Calculated properties

anorthite (CAS2) (space group #2) by r2SCAN => energy above hull 4 meV/atom, cohesive energy 6.42 eV/atom, density 2.77 g/cm³ [experiment: density = 2.76 g/cm³ (anorthite, 298 K, X-ray)]
Cs2 O12 Ru1 U3 (space group #166) by r2SCAN => energy above hull 16 meV/atom, cohesive energy 6.00 eV/atom, density 6.53 g/cm³, formation energy with spin-orbit coupling -2.813 eV/atom
F6 K2 La1 Rb1 (space group #146) by r2SCAN => energy above hull 63 meV/atom, cohesive energy 4.68 eV/atom, density 3.21 g/cm³
Cs3ScCl6 (space group C2/c) by r2SCAN+rVV10 => energy above hull 5 meV/atom, cohesive energy 3.94 eV/atom, density 3.33 g/cm³